Calculated properties

Task: estimate the r2SCAN+rVV10 result for amorphous B76N24 (at.%, ρ = 2.393 g/cm³) (remark: a learned potential made the glass).
Answer: pressure -4.4 GPa

Task: estimate the r2SCAN+rVV10 result for amorphous Si59H29C12 (ρ = 2.250 g/cm³) (remark: a learned potential made the glass; the alloy has partly unmixed).
Answer: pressure 4.7 GPa